First-principles data

With DFT (r2SCAN), we obtain for FePd₉Sn₂ (P4/mmm, #123) a Fe 3d electron count per atom (filled states) of 6.3, a band center ε_3d − EF of occupied Fe states of -4.16 eV, a Pd 4d electron count per atom (filled states) of 9.4, a band center ε_4d − EF of occupied Pd states of -2.79 eV, a Sn 5s electron count per atom (filled states) of 1.4 and a band center ε_5s − EF of occupied Sn states of -7.66 eV.

With DFT (r2SCAN), we obtain for BaWO₄-II an E_above_hull of 35 meV/atom, an energy of cohesion of 6.40 eV atom⁻¹, a calculated density of 7.18 g/cm³ and a SOC-corrected formation energy of -2.831 eV atom⁻¹. As measured, BaWO4 (I41/a) has a formation enthalpy of -402 kcal/mol (298 K). As measured, BaWO4 (tetragonal, I41/a) has a density of 6.35 g/cm³.

With PET-MAD-S 1.6+D3(BJ) (machine-learned potential), we obtain for Cs₃La₂ScS₆ (Cm, #8) a V/N of 29.8 A^3/atom.

Calculations on Hf₂Zn₃Ga₃ (Pmmm, #47) with DFT (r2SCAN) yield an unscreened Drude plasma frequency ħω_p of 5.51 eV, a lowest principal unscreened plasma frequency of 5.08 eV, a lowest bulk plasmon energy of 15.86 eV, a solar absorptance of an opaque sample of 45 %, a daylight transmittance of a 10 nm film of 15 % and a hyperbolic bandwidth of 0.00 eV.

Calculations on α-Rh₂O₃ (r2SCAN-optimized structure) with GLLB-SC yield a calculated energy band gap of 1.37 eV. As measured, it has an optical gap of 1.22 eV (corundum, 298 K, indirect, reflectance).

With DFT (r2SCAN), we obtain for La₂MgO₂Se₂ (P4̄m2, #115) a rigidity modulus of 37.6 GPa, a Young's modulus E of 95.3 GPa, a Poisson coefficient of 0.27, a calculated density of 5.34 g/cm³, a hydrostatic bulk modulus of 67.4 GPa and an AU of 0.30.

Calculations on KTaSBr₄ (C2, #5) with r²SCAN+rVV10 shifted to the HSE06 gap yield a refractive index at 589 nm in a direction 30° from the a axis of 2.22, a refractive index (589 nm, 10° from c) of 2.26 and an index of refraction along b at a wavelength of 589 nm of 2.41.

With DFT (r2SCAN), we obtain for ErMgPd (P6̄2m, #189) a rigidity modulus of 20.3 GPa, a Young's modulus E of 56.0 GPa, a Poisson coefficient of 0.38, a calculated density of 7.85 g/cm³, a hydrostatic bulk modulus of 79.7 GPa and an AU of 0.22.

Calculations on Sr₂Ru₂O₇ (Fd3̄m, #227) with DFT (r2SCAN) yield a V/N of 12.9 A^3/atom.

With DFT (r2SCAN), we obtain for Sc₃Pd₂Al₃Si (P6̄2m, #189) an imaginary dielectric function ε2 (interband only) at 3 eV of 12 and an imaginary dielectric function ε2 (interband only) at 5 eV of 8.9.

Calculations on TiAuZn (P-6m2) with DFT (r2SCAN) yield a CIELAB lightness L* of 80, an a* of -2, a CIELAB b* of 5 and a C* (CIELAB color) of 5.

With r²SCAN+rVV10, we obtain for Y₄GeBiTe₂ (P2/m, #10) a calculated Eg^SOC of 0.00 eV.

Calculations on Cd vacancy in CdZnSe2 (I-42d) (in the growth that favours it most) with r²SCAN+rVV10 with HSE06 band edges (remark: further charges may be stable) yield an E_f(q = +2, EF = E_VBM) of 1.58 eV, an E_f(q = +1, EF = E_VBM) of 2.60 eV, an E_f(q = 0, EF = E_VBM) of 2.28 eV, an E_f(q = -1, EF = E_VBM) of 2.48 eV and an E_f(q = -2, EF = E_VBM) of 3.40 eV.

Calculations on Sr3InRhO6 (R-3c) with DFT (r2SCAN) yield an E_above_hull of 0.0 meV/atom, an energy of cohesion of 5.13 eV atom⁻¹ and a calculated density of 6.26 g/cm³.

With r²SCAN and HSE06, we obtain for K3ReClF6 (P4/mbm) (remark: has imaginary modes) a high-frequency dielectric constant of 2.15, a refr. index of 1.47, a birefringence magnitude of 0.022, a reflectance R (hν < Eg) of 0.036, a high-frequency polarizability α∞ of 13.3 Å³ per formula unit and a highest polar LO phonon frequency of 576 1/cm.

Calculations on RbCdInI₄ (P2₁/m, #11) with r²SCAN+rVV10 yield an electric field gradient Vzz at In of -1.73 ×10²¹ V/m², an electric field gradient asymmetry η at the indium nucleus of 0.76, an In quadrupolar coupling constant CQ (absolute value) of 32.2 MHz and a highest In NQR frequency of 5.11 MHz.

With DFT (r2SCAN), we obtain for ScSbSe (P4/nmm) a Se 4p electron count per atom (filled states) of 4.7 and a band center ε_4p − EF of occupied Se states of -4.58 eV.

With r²SCAN+rVV10, we obtain for cubic NaBr (110) on an orthorhombic InVO₄ (001) substrate a work of separation per unit area of 0.738 J m⁻², a minimum distance across the interface d_min of 2.25 Å and an interface dipole of -0.00546 eV.

With DFT-LDA, we obtain for GeTeF₆ (R3̄, #148) (under 10 GPa) a mh* (harmonic average over directions) of 0.534 m0.

With hybrid DFT (HSE06), we obtain for a Ga–Sc defect pair (Ga_Si–Sc_Si) in 4H-SiC a pairing energy (positive means attraction) for (Ga_Si-Sc_Si)⁰ from Ga_Si⁰ + Sc_Si⁰ of 0.37 eV, a pairing energy (positive means attraction) for (Ga_Si-Sc_Si)¹⁻ from Ga_Si¹⁻ + Sc_Si⁰ of 0.26 eV and a pairing energy (positive means attraction) for (Ga_Si-Sc_Si)²⁻ from Ga_Si¹⁻ + Sc_Si¹⁻ of -0.48 eV.

Calculations on Sc5RuAg4 (P4/mmm) with DFT (r2SCAN) yield an average QTAIM charge of Sc of 1.53 e, an average QTAIM charge of Ru of -1.85 e and an average QTAIM charge of Ag of -1.45 e.

Calculations on TiPoO₄ (P2₁, #4) with r²SCANh (remark: without LO-TO splitting) yield a maximum zone-center phonon frequency (no LO-TO splitting) of 733 1/cm.

Calculations on Sc6SiAs2Se3 (C2/m) with DFT (r2SCAN) yield a partial DOS of Sc 3d states at EF per eV and Sc atom of 0.55, a partial DOS of Si 3p states at EF per eV and Si atom of 0.084, a partial DOS of As 4s states at EF per eV and As atom of 0.003, a partial DOS of As 4p states at EF per eV and As atom of 0.059 and a partial DOS of Se 4p states at EF per eV and Se atom of 0.058.

Calculations on a Ca–Ga defect pair (Ca_Al–Ga_Al) in corundum (Al₂O₃) with PBE0 yield a double donor level (2+/1+) above Ev of 0.70 eV, a donor level (1+/0) above Ev of 1.00 eV and an acceptor level (0/1-) above Ev of 1.42 eV.

With r²SCAN+rVV10, we obtain for La₆P₃OS₂ (C2/m, #12) an O 2p electron count per atom (filled states) of 4.9, a band center ε_2p − EF of occupied O states of -4.31 eV, a S 3p electron count per atom (filled states) of 4.5 and a band center ε_3p − EF of occupied S states of -4.47 eV.

Calculations on LiInTe₂ (Pmc2₁, #26) (gap: G0W0, wavelength: 589, thickness: 500) with r²SCAN+rVV10 yield a calculated Kane energy EP of the lowest direct interband transition of 1.63 eV.

Calculations on K₄Nb₆O₁₇ (Pna2₁, #33) with DFT-LDA (remark: the highest of several in any direction) yield a νLO(Γ) of 946 1/cm.

With PBEsol+D3(BJ), we obtain for AgBS2 (C2/c) a conduction-band effective mass of 0.72 m0.

With DFT (PBEsol), we obtain for a neutral missing vanadium atom (site 1 of 2) in V₂CGe (R3m, #160) (28-site supercell, all Δμ = 0 relative to the elemental phases) an E_f of 3.01 eV.

Calculations on the (101) face of Fe₂Al₃ (I4/mmm, #139) (Al termination above Al and Al) with DFT (r2SCAN) yield a WF of 3.73 eV.

With DFT (r2SCAN), we obtain for beta1-Cu₃Al a stiffness matrix element C11 of 160 GPa, a stiffness matrix element C12 of 148 GPa and a stiffness matrix element C44 of 119 GPa.

Calculations on NbVC (P4/nmm, #129) with rSCAN yield a D(E) averaged from about 0.2 eV below to about 0.2 eV above EF of 0.393 states/eV per atom.